First-principles data

YbBe2N2 (P-3m1, #164) by DFT (r2SCAN) -> volume of the unit cell (Z = 1) 45.40 Å³
Ag8SiGe3S12 (P1, #1) by DFT (PBEsol) -> unit cell volume (24 atoms) 504.9 Å³